Calculated properties

r²SCAN+rVV10 run on K3Sb2 (C2/c) finished: Sb 5s partial density of states at the Fermi level per eV per Sb atom = 0.005, Sb 5p partial density of states at the Fermi level per eV per Sb atom = 1.77
r²SCAN run on LaZn2Ge (P4/mmm, No. 123) finished: La 5d partial density of states at the Fermi level per eV per La atom = 0.64, La 4f partial density of states at the Fermi level per eV per La atom = 0.096, Zn 3d partial density of states at the Fermi level per eV per Zn atom = 0.006, Ge 4s partial density of states at the Fermi level per eV per Ge atom = 0.021, Ge 4p partial density of states at the Fermi level per eV per Ge atom = 0.31
r²SCAN+rVV10 run on SrLa2GaN (P4/mmm, No. 123) finished: Sr 4d partial density of states at the Fermi level per eV per Sr atom = 0.34, La 5d partial density of states at the Fermi level per eV per La atom = 0.57, La 4f partial density of states at the Fermi level per eV per La atom = 0.048, Ga 4s partial density of states at the Fermi level per eV per Ga atom = 0.009, Ga 4p partial density of states at the Fermi level per eV per Ga atom = 0.90, N 2p partial density of states at the Fermi level per eV per N atom = 0.029
r²SCAN+rVV10 run on AgAl4Te7 (Pmn21, No. 31) finished: Ag 4d partial density of states at the Fermi level per eV per Ag atom = 0.033, Al 3p partial density of states at the Fermi level per eV per Al atom = 0.009, Te 5s partial density of states at the Fermi level per eV per Te atom = 0.002, Te 5p partial density of states at the Fermi level per eV per Te atom = 0.13
r²SCAN run on Ti8C2N3 (C2/m, No. 12) finished: Ti 3d partial density of states at the Fermi level per eV per Ti atom = 0.76, C 2p partial density of states at the Fermi level per eV per C atom = 0.047, N 2p partial density of states at the Fermi level per eV per N atom = 0.047
r²SCAN run on CaNiSiN (P4/nmm, No. 129) finished: Ca 3d partial density of states at the Fermi level per eV per Ca atom = 0.11, Ni 3d partial density of states at the Fermi level per eV per Ni atom = 0.26, Si 3p partial density of states at the Fermi level per eV per Si atom = 0.26, N 2p partial density of states at the Fermi level per eV per N atom = 0.16
r²SCAN run on ordered BaMg1.5Cd0.5 (P63/mmc, No. 194) finished: Ba 5d partial density of states at the Fermi level per eV per Ba atom = 1.28, Cd 4d partial density of states at the Fermi level per eV per Cd atom = 0.007
r²SCAN run on Na2NiH5 (P4/mmm, No. 123) finished: Ni 3d partial density of states at the Fermi level per eV per Ni atom = 0.25, H 1s partial density of states at the Fermi level per eV per H atom = 0.055
r²SCAN run on CuZnSn (F-43m, No. 216) finished: Cu 3d partial density of states at the Fermi level per eV per Cu atom = 0.083, Zn 3d partial density of states at the Fermi level per eV per Zn atom = 0.010, Sn 5s partial density of states at the Fermi level per eV per Sn atom = 0.056, Sn 5p partial density of states at the Fermi level per eV per Sn atom = 0.48
r²SCAN run on Mg2PtGa2 (C2/m, No. 12) finished: Pt 5d partial density of states at the Fermi level per eV per Pt atom = 0.17, Ga 4s partial density of states at the Fermi level per eV per Ga atom = 0.061, Ga 4p partial density of states at the Fermi level per eV per Ga atom = 0.49
r²SCAN run on Ba3Ga2 (C2/c, No. 15) finished: Ba 5d partial density of states at the Fermi level per eV per Ba atom = 0.46, Ga 4s partial density of states at the Fermi level per eV per Ga atom = 0.008, Ga 4p partial density of states at the Fermi level per eV per Ga atom = 0.47
r²SCAN+U run on Tl4AgNp3O12 (Im-3m) finished: Tl 6s partial density of states at the Fermi level per eV per Tl atom = 0.094, Tl 6p partial density of states at the Fermi level per eV per Tl atom = 0.010, Ag 4d partial density of states at the Fermi level per eV per Ag atom = 1.14, Np 6d partial density of states at the Fermi level per eV per Np atom = 0.008, Np 5f partial density of states at the Fermi level per eV per Np atom = 0.32, O 2p partial density of states at the Fermi level per eV per O atom = 0.21
r²SCAN run on SrIrGe (P63/mmc) finished: Sr 4d partial density of states at the Fermi level per eV per Sr atom = 0.35, Ir 5d partial density of states at the Fermi level per eV per Ir atom = 0.60, Ge 4s partial density of states at the Fermi level per eV per Ge atom = 0.043, Ge 4p partial density of states at the Fermi level per eV per Ge atom = 0.56
r²SCAN run on Mn3RhAl4 (P2/m, No. 10) finished: Mn 3d partial density of states at the Fermi level per eV per Mn atom = 0.72, Rh 4d partial density of states at the Fermi level per eV per Rh atom = 0.43, Al 3p partial density of states at the Fermi level per eV per Al atom = 0.25
r²SCAN run on ZrTi4In (Cmmm, No. 65) finished: Zr 4d partial density of states at the Fermi level per eV per Zr atom = 1.35, Ti 3d partial density of states at the Fermi level per eV per Ti atom = 0.88, In 5s partial density of states at the Fermi level per eV per In atom = 0.007, In 5p partial density of states at the Fermi level per eV per In atom = 0.15
r²SCAN run on Sc6Pd5 (Cmmm) finished: Sc 3d partial density of states at the Fermi level per eV per Sc atom = 0.60, Pd 4d partial density of states at the Fermi level per eV per Pd atom = 0.14